formula & symmetry & system & theory & strain energy [meV/atom] & mean in-plane stress (negative in compression) [GPa] \\
\hline
Sr2Bi2O2Se3 & C2/m & +3% biaxial strain in the (001) plane & r2SCAN & 11.37 & 2.350 \\